Computed values

hybrid DFT (HSE06) predicts that B2Ba2O6Pb [#12] has a calculated minimum direct energy gap of 4.09 eV.